Computed values

formula & space group & theory & result \\
\hline
rhombohedral LaBiOSe$_{2}$ & No. 166 & r2SCAN+rVV10 & volume of the conventional unit cell (hexagonal axes) 746.1 Å³; number of formula units Z 6; volume per atom 24.87 Å³ \\
monoclinic CeY$_{2}$PuP$_{4}$ & No. 10 & r2SCAN meta-GGA & volume of the conventional unit cell (8 atoms) 191.2 Å³ \\
trigonal CdZnS$_{2}$ & No. 156 & PBE+D3(BJ) & volume of the conventional unit cell 88.92 Å³; number of formula units Z 1 \\
tetragonal LuInGa$_{2}$N$_{4}$ & No. 82 & vdW-DF-cx & volume of the conventional unit cell 217.2 Å³; number of formula units Z 2 \\
rhombohedral HfSnO$_{4}$ & No. 166 & r2SCAN meta-GGA & volume of the conventional unit cell (hexagonal axes) 194.1 Å³; number of formula units Z 3 \\
monoclinic NiCoFe$_{2}$Se$_{8}$ & No. 10 & r2SCAN+rVV10 & volume of the conventional unit cell 204.2 Å³; number of atoms in the cell 12 \\
monoclinic MgSn$_{2}$Pb$_{2}$Se$_{5}$ & No. 8 & DFT (PBEsol) & volume of the conventional unit cell 522.6 Å³; number of atoms in the cell 20 \\
tetragonal ScAu$_{4}$Zn$_{3}$ & No. 123 & AM05 & volume of the conventional unit cell (8 atoms) 128.7 Å³; volume per atom 16.09 Å³ \\